{"compound": "RuIn3", "space_group": "P42/mnm, tetragonal", "system": "uniaxial strain ε = +1.6% along [110]", "method": "HISS", "theoretical direct gap Eg,dir [eV]": 1.161, "elastic strain energy [meV/atom]": 2.612, "σ (uniaxial, tension positive) [GPa]": 2.364}
{"compound": "Ge4STe3", "space_group": "R3m, rhombohedral", "system": "(0001)-plane biaxial strain: +1%, cell clamped out of plane", "method": "DFT (PBEsol)", "remark": "doubtful: the gap is so narrow that the bands may be crossed or inverted", "theoretical direct gap Eg,dir [eV]": 0.152}
{"compound": "Na3TaSe4", "space_group": "I-42m", "method": "hybrid DFT (HSE06)", "theoretical direct gap Eg,dir [eV]": 3.422}
{"compound": "WMo3Te8", "space_group": "Imm2, orthorhombic", "system": "-1.5% biaxial strain parallel to (010)", "method": "SOGGA", "theoretical direct gap Eg,dir [eV]": 0.907}
{"compound": "Ba3Sr4O7", "space_group": "Immm, orthorhombic", "method": "DFT (r2SCAN)", "theoretical direct gap Eg,dir [eV]": 2.883}
{"compound": "COTe", "space_group": "R3m", "system": "+2% uniaxial strain along [11-20], other dimensions held", "method": "HSE06+D3", "theoretical direct gap Eg,dir [eV]": 4.165, "elastic strain energy [meV/atom]": 0.011, "σ (uniaxial, tension positive) [GPa]": 0.108}
{"compound": "MoZrSnSe6", "space_group": "P312", "method": "hybrid DFT (HSE06)", "theoretical direct gap Eg,dir [eV]": 0.511}
{"compound": "C4H11NO2Te", "space_group": "Pmn21, orthorhombic", "system": "at 3 gigapascals", "method": "optB88-vdW", "theoretical direct gap Eg,dir [eV]": 2.624}
{"compound": "Fr2TeCl6", "space_group": "Fm-3m, cubic", "system": "+0.8% biaxial strain parallel to (110)", "method": "CAM-B3LYP", "theoretical direct gap Eg,dir [eV]": 6.343, "median photon energy of the optical transitions [eV]": 12.23}
{"compound": "CuAgCdGeSe2Te2", "space_group": "P1, triclinic", "method": "DFT (r2SCAN)", "remark": "doubtful: the gap is so narrow that the bands may be crossed or inverted", "theoretical direct gap Eg,dir [eV]": 0.138}
{"compound": "Rb2NaP", "space_group": "P63/mmc, hexagonal", "system": "(10-10) facet, 13.7 Å slab", "method": "sX-LDA", "remark": "doubtful: the gap is so narrow that the bands may be crossed or inverted", "theoretical direct gap Eg,dir [eV]": 0.137}
{"compound": "Sr2AuAs", "space_group": "Fm-3m, cubic", "method": "hybrid DFT (HSE06)", "theoretical direct gap Eg,dir [eV]": 1.051}